HfPdAgAl (space group P-43m) by HSE06 (remark: doubtful: it includes the strain energy of another functional's geometry) -> relative energy E_rel (reference: F-43m ordering) -4.217 meV/atom